First-principles data

Within PBEsol, InSc2Al4N7 (space group R3m) is found to have a hole effective mass (harmonic mean over directions) of 0.721 m0.
YBiO4 (space group C2/c) was studied in r2SCAN, where its hole effective mass (harmonic mean over directions) equals 3.306 m0.